Simulation summary

With r²SCAN, we obtain for Cu3In (Pm-3m, No. 221) a volume of the unit cell (Z = 1) of 55.44 Å³.